Calculated properties

## HfTaTeSSe2 in C2/m, +0.8% biaxial strain in the (010) plane
r²SCAN+D3(BJ) results
volume: 24.9 Å³/atom

## NdNiGe3 in Cmmm, orthorhombic
r2SCAN meta-GGA results
field gradient Vzz (Ni): -4.01 ×10²¹ V/m²
field gradient's asymmetry (Ni): 0.05
quadrupole coupling size (Ni): 15.7 MHz
highest NQR line (Ni): 7.85 MHz

## HoB12 in Fm-3m
r2SCAN meta-GGA results
shear modulus: 213 GPa
Young's modulus: 485 GPa
Poisson ratio: 0.14
density: 4.69 g/cm³
hydrostatic bulk modulus: 225 GPa
universal anisotropy index: 0.22
lab value: density = 4.655 g/cm³ (UB12 type, powder, X-ray density)

## Tl2Ag2US4 in C2/m, monoclinic
r2SCAN meta-GGA results
mean electron mass: 3.00 m_e

## Co3Ni2AgAl15 in Cm, monoclinic
SOGGA11 results
theoretical band gap: 0.00 eV

## K2MnCl4Br2 in I4/mmm, tetragonal, biaxially strained by +1.2% in the (001) plane
r2SCAN meta-GGA results
largest spin moment on one atom: 3.068 μB
energy relative to the unstrained cell: 0.524 meV/atom
mean in-plane stress, positive in tension: 0.252 GPa

## Ag2GaBSe4 in I-4, tetragonal, holes
HSE06 + spin-orbit coupling results
Seebeck coefficient at 900 K (doping 1e+18 per cm³): 760 μV/K
Seebeck coefficient at 900 K (doping 1e+19 per cm³): 562 μV/K
Seebeck coefficient at 900 K (doping 1e+20 per cm³): 366 μV/K
Seebeck coefficient at 900 K (doping 1e+21 per cm³): 177 μV/K

## Sc4NiAl3 in P4/mmm, tetragonal
r2SCAN meta-GGA results
colour CIELAB (L*): 78
colour CIELAB (a*): 1
colour CIELAB (b*): 3
colour CIELAB (C*): 3